First-principles data

compound & symmetry & system & method & remark & result \\
\hline
rhombohedral ordered Mg₀.₅Cd₁.₅PbO₄ & R3̄m, #166 & - & r2SCAN & - & lowest optical phonon at the zone centre (negative if imaginary) 70.01 cm⁻¹ \\
hexagonal W-Ru compound WRu₅ & P6̄2m, #189 & - & HSE06 & - & lowest optical phonon at the zone centre (negative if imaginary) 137.2 cm⁻¹ \\
tetragonal CuO (cupric oxide) & P4₂/mmc, #131 & - & vdW-DF3-opt2 & - & lowest optical phonon at the zone centre (negative if imaginary) 171.9 cm⁻¹ \\
orthorhombic ordered In₀.₅Al₀.₅P₀.₅Sb₀.₅ & P222₁, #17 & - & HSEsol & - & lowest optical phonon at the zone centre (negative if imaginary) 52.90 cm⁻¹ \\
rhombohedral gallium aluminum arsenide (Ga₄Al₃As₇) & R3m, #160 & - & r2SCAN & - & lowest optical phonon at the zone centre (negative if imaginary) 38.15 cm⁻¹; mean lattice thermal conductivity at 300 K 34.12 W/(m K); lattice thermal conductivity across the c axis at 300 K 39.48 W/(m K); lattice thermal conductivity along the c axis at 300 K 23.40 W/(m K); mean lattice thermal conductivity at 300 K with a single isotope of each element 34.61 W/(m K) \\
tetragonal strontium gold antimonide (Sr₄Au₃Sb) & I4/mmm, #139 & - & PET-MAD-S 1.6 (machine-learned potential) & - & lowest optical phonon at the zone centre (negative if imaginary) 42.24 cm⁻¹ \\
NaZr2BiTe2 & R-3m & - & HSE06 & - & lowest optical phonon at the zone centre (negative if imaginary) 71.92 cm⁻¹ \\
monoclinic ordered Hf₀.₅Zr₀.₅S₂ & P2/m, #10 & -2% [010] uniaxial strain & HSE06+D3 & - & lowest optical phonon at the zone centre (negative if imaginary) 14.64 cm⁻¹ \\
monoclinic SnPbGe₄S₂Te₄ & Cm, #8 & +3% biaxial strain parallel to (001) & HSE06 & - & lowest optical phonon at the zone centre (negative if imaginary) 36.49 cm⁻¹ \\
monoclinic Ag₂ScGaSe₂Te₂ & C2, #5 & - & HSE06 & - & lowest optical phonon at the zone centre (negative if imaginary) 28.40 cm⁻¹ \\
orthorhombic molybdenum cobalt boride (Mo₂CoB₂) & Immm, #71 & +1% biaxial strain parallel to (001) & PET-OMAD-S (machine-learned potential) & - & lowest optical phonon at the zone centre (negative if imaginary) 201.6 cm⁻¹ \\
orthorhombic gold silicide (AuSi) & Pnma, #62 & in the AuAl lattice & SevenNet-0 (machine-learned potential) & doubtful: it relaxed to a cell whose proportions differ from the given one's by over 8% & lowest optical phonon at the zone centre (negative if imaginary) -28.06 cm⁻¹ \\
monoclinic Ge₃SeTe₂ & C2/c, #15 & - & PET-OMat-S (machine-learned potential) & - & lowest optical phonon at the zone centre (negative if imaginary) -103.9 cm⁻¹ \\
ZnGa2SiAs4 & I-42m & -2% biaxial strain in the (100) plane & PBEsol & - & lowest optical phonon at the zone centre (negative if imaginary) 69.47 cm⁻¹ \\
monoclinic ordered Mg₁.₅Zn₀.₅SiO₄ & Cm, #8 & +3% [001] uniaxial strain & r2SCAN & - & lowest optical phonon at the zone centre (negative if imaginary) 81.00 cm⁻¹ \\
monoclinic Al₂B₂N₂SbAs & Cm, #8 & in the Ga₂B₂N₂SbAs lattice & PBEsol & - & lowest optical phonon at the zone centre (negative if imaginary) 84.83 cm⁻¹ \\